{"formula": "La3Ga2", "sg": "C2/c", "xc": "r2SCAN", "4p-projected electron count per Ga site in the occupied bands": 2.1, "gallium 4p band centre (filled states only, Fermi level at zero) [eV]": -1.44}